Crystal & Space group & Theory & Density of states within about 0.2 eV of the Fermi level [states/eV per atom] \\
\hline
RuN2 & Pnnm & SCAN+rVV10 & 0.347 \\
SrAg5 & F-43m & DFT (LDA) & 0.505 \\